K8NaLi3Sb4 (No. 44); MS0 (remark: doubtful: it includes the strain energy of another functional's geometry); E_form -0.48 eV/atom
Ti7In5 (No. 12); DFT (r2SCAN); average Ti Bader charge 0.64 e; average In Bader charge -0.90 e
CaPd3Ge (No. 99); DFT (r2SCAN) (remark: metallic, and in good metals electrons carry most of the heat); electronic thermal conductivity from the Wiedemann–Franz law at room temperature 76 W m-1 K-1; bulk-to-shear modulus ratio 2.81; longitudinal sound velocity 4.52 km s⁻¹; transverse acoustic velocity 2.22 km s⁻¹; average speed of sound 2.49 km s⁻¹; characteristic Debye temperature Θ 280 K; minimum lattice thermal conductivity 0.71 W m-1 K-1
Sc2IrZn (No. 123); DFT (r2SCAN); interband part of Im ε(ω) at a photon energy of 0.5 eV 61; interband part of Im ε(ω) at a photon energy of 0.75 eV 38; interband part of Im ε(ω) at a photon energy of 1 eV 21; interband part of Im ε(ω) at a photon energy of 1.25 eV 21; interband part of Im ε(ω) at a photon energy of 1.5 eV 21; interband part of Im ε(ω) at a photon energy of 2 eV 14
ThRh (Cmcm); DFT (r2SCAN); CIELAB lightness L* 79; a* coordinate in CIELAB color space 0.00; colour coordinate b* 3; C* 3
CaLaRh2Al (No. 44); DFT (r2SCAN); 11 component of the elastic stiffness tensor in Voigt notation 148 GPa; 12 component of the elastic stiffness tensor in Voigt notation 69.9 GPa; 13 component of the elastic stiffness tensor in Voigt notation 65.0 GPa; 22 component of the elastic stiffness tensor in Voigt notation 149 GPa; 23 component of the elastic stiffness tensor in Voigt notation 41.5 GPa; 33 component of the elastic stiffness tensor in Voigt notation 115 GPa
half-Heusler ScNiSb, germanium atom occupying an antimony lattice site (Ge(Sb)), Δμ at the growth limit of lowest defect ΔHf; r²SCAN with HSE06 band edges; ΔEf(q = 0) with the Fermi energy at the VBM 0.26 eV; ΔEf(q = -1) with the Fermi energy at the VBM 0.28 eV
C12H15ClO3 (No. 2); r²SCAN+rVV10; energy above hull (E_hull) 165 meV per atom; E_coh 4.72 eV/atom; mass density 1.48 g/cm³
Sc2Fe2B2C (C2/m); DFT (r2SCAN); net spin moment 0.00 μB per atom
C3H14FInN2O6P2 (No. 2); r²SCAN+rVV10; E_form -0.99 eV/atom
ErP (Fm-3m), +3.6% biaxial strain in the (110) plane; DFT (PBEsol) (remark: not the ground state); volume 22.4 Å3/atom
RbLiMoO4 (No. 9), magnesium atom occupying a lithium lattice site (Mg(Li)), Δμ at the growth limit of lowest defect ΔHf; r²SCAN with HSE06 band edges (remark: further charges may be stable); defect formation enthalpy with the Fermi energy at midgap -0.21 eV
BaSmCuS3 (No. 63); DFT (r2SCAN); ΔE(VB1–VB2) 0.01 eV
ZrPtSi (No. 62); hybrid DFT (HSE06); calculated Eg 0.00 eV
XeF2 (No. 225); r²SCAN+D3(BJ); calculated Eg 0.00 eV
IrZnGe2 (No. 63); DFT (r2SCAN); bare intraband plasma frequency ħω_p 4.36 eV; smallest principal Drude plasma energy ħω_p 3.30 eV; lowest plasmon energy ħω_pl 18.76 eV; solar absorptivity of the opaque material 48 %; visible light transmittance of a 10 nm film 22 %; energy width ΔE of the hyperbolic window 0.00 eV